Task: estimate the DFT (r2SCAN) result for Mg2NiMn3O8 [C2/m].
Answer: density 4.55 g/cm³, energy above competing phases 44 meV/atom and cohesive energy 5.08 eV/atom

Q: What does r2SCAN+U give for Na2 O6 Tc1 W1 [Fm3̄m]?
A: The density is 6.07 g/cm³, the energy above competing phases is 32 meV/atom and the states at Fermi level is 0.08 per eV per atom.

Q: What does r2SCAN+D4 give for CdSb2Br2 [P-3m1]?
A: The density is 5.24 g/cm³ and the energy above competing phases is 35 meV/atom.

Task: estimate the DFT (r2SCAN) result for ScAu4 [I4/m].
Answer: density 15.62 g/cm³, energy above competing phases -37 meV/atom, cohesive energy 4.13 eV/atom and states at Fermi level 0.29 per eV per atom

Measurements on Cs2PdCl4 (P4/mmm) find a density of 3.39 g/cm³ (tetragonal).
Task: estimate the r2SCAN+rVV10 result for cesium tetrachloropalladate(II) [P4/mmm].
Answer: density 3.39 g/cm³, energy above competing phases 8 meV/atom and cohesive energy 3.30 eV/atom

Q: What does r2SCAN+rVV10 give for Ba1 O6 Ru2 [Fm3̄m]?
A: The density is 6.25 g/cm³, the energy above competing phases is 163 meV/atom and the cohesive energy is 5.16 eV/atom.

As measured, CaTe (B1, Fm-3m) has a density of 4.33 g/cm³. As measured, CaTe (Fm-3m) has a cohesive energy of 662 kJ/mol (heats of formation).
Task: estimate the r2SCAN+rVV10 result for CsCl-type calcium telluride.
Answer: density 4.70 g/cm³, energy above competing phases 348 meV/atom and cohesive energy 3.94 eV/atom

Q: What does DFT (PBEsol) give for La3 Th1 [I4/mmm]?
A: The density is 8.31 g/cm³ and the states at Fermi level is 1.85 per eV per atom.

Task: estimate the DFT (r2SCAN) result for Ru3 Si1 Y2 [P6₃/mmc].
Answer: density 8.09 g/cm³, energy above competing phases 81 meV/atom, cohesive energy 5.82 eV/atom and states at Fermi level 0.62 per eV per atom

Task: estimate the DFT (r2SCAN) result for Ba1 O3 Re1 [P6₃/mmc].
Answer: density 8.91 g/cm³, energy above competing phases 52 meV/atom and cohesive energy 5.93 eV/atom

Task: estimate the r2SCAN+rVV10 result for Ba2 Se3 Zn1 [Cmc2₁].
Answer: density 5.37 g/cm³ and cohesive energy 4.21 eV/atom

Q: What does DFT (r2SCAN) give for Ba1 Cu2 La1 Sb2 [P3̄m1]?
A: The density is 6.64 g/cm³, the energy above competing phases is 57 meV/atom, the cohesive energy is 4.02 eV/atom and the states at Fermi level is 0.49 per eV per atom.

Task: estimate the DFT (r2SCAN) result for Cu1 Rh2 Zr6 [I4/mcm].
Answer: density 7.75 g/cm³, cohesive energy 5.88 eV/atom and states at Fermi level 1.05 per eV per atom

Task: estimate the DFT (r2SCAN) result for Al2 Pt2 Sn1 [P6₃/mmc].
Answer: density 10.16 g/cm³, energy above competing phases 51 meV/atom, cohesive energy 5.21 eV/atom and states at Fermi level 0.31 per eV per atom

Q: What does r2SCAN+rVV10 give for ordered BSe₀.₅S₀.₅ [R3m]?
A: The density is 3.68 g/cm³, the energy above competing phases is 38 meV/atom and the cohesive energy is 4.92 eV/atom.

Task: estimate the DFT (r2SCAN) result for silver orthosilicate [P4₂/n].
Answer: density 6.65 g/cm³, energy above competing phases -9 meV/atom and cohesive energy 4.17 eV/atom

Q: What does DFT (r2SCAN) give for rhombohedral double perovskite lead scandium tantalate?
A: The density is 8.98 g/cm³ and the cohesive energy is 6.06 eV/atom.

Q: What does DFT (PBE) give for Co1 Fe1 Pt2 [P4/mmm]?
A: The density is 15.21 g/cm³, the energy above competing phases is -6 meV/atom, the cohesive energy is 5.44 eV/atom and the states at Fermi level is 0.75 per eV per atom.

Experimentally, CuI (F-43m) has a density of 5.68 g/cm³ (marshite, measured specific gravity).
Q: What does vdW-DF-cx give for γ-CuI [F-43m]?
A: The density is 5.91 g/cm³ and the energy above competing phases is 33 meV/atom.

Q: What does DFT (r2SCAN) give for Dy4Os7Sn6 [Im-3m]?
A: The density is 13.56 g/cm³, the energy above competing phases is 211 meV/atom and the states at Fermi level is 0.84 per eV per atom.

Task: estimate the DFT (r2SCAN) result for NaLiAu2Si2 [Imm2].
Answer: density 7.42 g/cm³, cohesive energy 3.48 eV/atom and states at Fermi level 0.24 per eV per atom

Q: What does r2SCAN+rVV10 give for Ca1 Cs1 P1 [P6₃/mmc]?
A: The density is 3.03 g/cm³, the energy above competing phases is 255 meV/atom and the cohesive energy is 2.93 eV/atom.

Task: estimate the DFT (PBE) result for elpasolite K2NaScF6 [Fm-3m].
Answer: density 2.71 g/cm³, energy above competing phases -13 meV/atom and cohesive energy 4.70 eV/atom

Q: What does DFT (PBE) give for B1 Mo1 Re1 [P4/mbm]?
A: The density is 13.59 g/cm³, the energy above competing phases is 53 meV/atom, the cohesive energy is 7.09 eV/atom and the states at Fermi level is 0.58 per eV per atom.